With PET-OMAD-S (machine-learned potential), we obtain for InBPAs (space group R3m) a volume of the unit cell (hexagonal axes) of 214.9 Å³ and a number of formula units Z of 3.
Calculations on Nb4B2SnAs (space group P-6m2) with PBEsol yield a volume of the unit cell (8 atoms) of 122.6 Å³.